Calculated properties

[r2SCAN+rVV10] monoclinic CsMgSbS3 (#11): formation energy = -1.08 eV atom⁻¹